First-principles data

Ca2 Co1 Ni1 P4 Pd2 in C222 by DFT-r2SCAN -> average distance between Co and its 4 nearest neighbours 2.365 Å